Calculated properties

Q: What does r2SCAN give for AgTeO2(NO3) in Pbcn?
A: The me* is 1.50 m0.

Q: What does r2SCAN give for Rb3K5H8 in R-3m?
A: The me* is 0.55 m0.

Task: estimate the PBEsol result for K3NaAu2As2 in Pm.
Answer: me* 0.25 m0

Task: estimate the r2SCAN result for LiTaO2 in P63/mmc.
Answer: me* 2.40 m0

Task: estimate the PBEsol result for Pb2Mg2SeTe3 in P-4m2.
Answer: me* 0.68 m0

Q: What does r2SCAN+rVV10 give for CsSrSmBr6 in P-31c?
A: The me* is 9.50 m0.

Task: estimate the r2SCAN result for La6FeSn2S14 in P3.
Answer: me* 10.00 m0

Task: estimate the r2SCAN+U result for Ni2V2O7 in C2/m.
Answer: me* 3.40 m0